First-principles data

r2SCAN predicts that Sc3Si2S (Pmmn) has a volume of the unit cell (Z = 2) of 215.5 Å³.

PBE gives AgScS2 (R3m) a unit-cell volume (hexagonal axes) of 253.5 Å³, a number of formula units Z of 3 and a volume per atom of 21.12 Å³.

r2SCAN gives LiAgP2S6 (C2/c) a cell volume of 842.0 Å³ and a number of formula units Z of 4.

HSE06 predicts that YSeS (Cm) has a unit-cell volume of 295.8 Å³ and a number of formula units Z of 4.

PBEsol gives RbInBiH (P3m1) a unit cell volume (Z = 1) of 120.8 Å³ and a volume per atom of 30.20 Å³.

r2SCAN predicts that Pd3Te2 (Cmcm) has a unit cell volume (Z = 4) of 396.6 Å³ and a volume per atom of 19.83 Å³.

PET-OMat-S (machine-learned potential) gives MoPb2 (P6_222) a unit cell volume (9 atoms) of 202.9 Å³.

SevenNet-0 (machine-learned potential) gives SrPbTi2O6 (I-42m) a volume of the conventional unit cell (Z = 2) of 247.6 Å³.

HISS gives MgCdSc8Zr2 (I4/mmm) a conventional cell volume (24 atoms) of 580.1 Å³.

r2SCAN+U gives Mn3O2F6 (C2/m) a conventional cell volume of 245.7 Å³, a number of formula units Z of 2 and a volume per atom of 11.17 Å³.

LDA predicts that Pt2CuHg2 (Cmmm) has a cell volume V of 161.5 Å³, a number of formula units Z of 2 and a volume per atom of 16.15 Å³.

r2SCAN+rVV10 predicts that TiMo (Cmme) has a volume of the conventional unit cell (Z = 4) of 128.7 Å³.

r2SCAN predicts that La3Sc2Zn3 (Immm) has a volume of the unit cell (Z = 2) of 413.8 Å³ and a volume per atom of 25.86 Å³.

r2SCAN+rVV10 gives LiHgIn3Bi4 (P-43m) a conventional cell volume (Z = 1) of 308.1 Å³ and a volume per atom of 34.23 Å³.

r2SCAN predicts that Cu2Cd3Ni2O8 (C2/m) has a cell volume of 343.2 Å³ and a number of formula units Z of 2.

r2SCAN predicts that Ca2Ir4CdSi3 (P-4m2) has a unit cell volume (10 atoms) of 175.9 Å³ and a volume per atom of 17.59 Å³.